1. rhombohedral Mn3CaBr8 (space group R-3m, rhombohedral): r2SCAN+U+rVV10 shifted to the HSE06 gap direct absorption onset at α = 1 μm⁻¹ 5.15 eV, calculated energy difference ΔE (absorption onset minus band gap) 0.75 eV, direct absorption onset at α = 10 μm⁻¹ 5.61 eV, 589 nm absorption coefficient due to k-conserving transitions 0.00 per μm, ideal PCE at 0.5 μm absorber thickness (direct transitions only) 0.0 %
2. rhombohedral La2TeI2 (space group R-3m, rhombohedral): r2SCAN+rVV10 spectral width of the hyperbolic regime 0.95 eV, average imaginary part of the interband relative permittivity (800–2500 nm) 3.9
3. monoclinic C5H8Cl3GaN2 (space group C2/c, monoclinic): r2SCAN+rVV10 closest H–C contact distance 1.08 Å, closest N–C contact distance 1.35 Å, closest Ga–C contact distance 1.98 Å, closest Ga–Cl contact distance 2.17 Å
4. tetragonal HfSiO4(110)/tetragonal TeO2(101) interface: r2SCAN+rVV10 work of separation 0.58 J/m2, d_min (film–substrate) 2.05 Å, interface dipole (ID) 0.73 eV
5. hexagonal Ga3Ti10Sb3 (space group P-62m, hexagonal): r2SCAN electronic density of states at the Fermi level N(E_F) 0.61 per eV per atom
6. corundum-type Nb2Co4O9: r2SCAN+U splitting between the top valence band and the next same-spin band 0.00 eV
7. RaSrMgP2 (space group Cmc21): r2SCAN+rVV10 energy above the convex hull 0.0 meV/atom, cohesive energy 3.69 eV atom⁻¹, theoretical density 4.55 g cm⁻³, formation energy with SOC -1.189 eV atom⁻¹
8. trigonal Ba2TeBr2 (space group P-3m1, trigonal): r2SCAN+rVV10 ⟨V_Bader⟩(Ba) 28.8 Å^3, ⟨V_Bader⟩(Te) 57.0 Å^3, ⟨V_Bader⟩(Br) 39.8 Å^3
9. InAs/In0.6875Al0.3125As0.6875Sb0.3125 heterojunction on GaSb(001): HSE06+SOC ΔE_c (second layer relative to the first layer) 0.492 eV, ΔE_v (first layer relative to the second layer) -0.139 eV, calculated energy gap of the first layer 0.263 eV, calculated energy gap of the second layer 0.616 eV
10. Sr2Ag7Al3 (space group P2/m): r2SCAN average QTAIM charge of Sr 1.40 e, average QTAIM charge of Ag -0.70 e, average QTAIM charge of Al 0.69 e
11. ZrI2 (space group Pmn21): r2SCAN+rVV10 formation enthalpy -1.05 eV atom⁻¹; vs experiment: ZrI2 (phase not stated): formation enthalpy = -62 kcal/mol (298 K)
12. monoclinic molybdenum diphosphide (space group C2/m, monoclinic): vdW-DF average DOS within approximately ±0.2 eV of the Fermi level 0.250 states/eV per atom